DFT results

PBEsol+DMFT at 600 K, paramagnetic run on barium chromium sulfide Ba3CrS5 (No. 193) finished: maximum instantaneous local moment along a single axis (DMFT) = 3.29 μB, max. long-lived local moment mz (DMFT, PM phase) = 3.08 μB, computed energy gap of the paramagnetic state from dynamical mean-field theory = 0.0 eV
PBEsol+DMFT at 600 K, paramagnetic run on magnesium iron oxide MgFeO2 (No. 70) finished: maximum instantaneous local moment along a single axis (DMFT) = 3.87 μB, max. long-lived local moment mz (DMFT, PM phase) = 3.85 μB, computed energy gap of the paramagnetic state from dynamical mean-field theory = 3.3 eV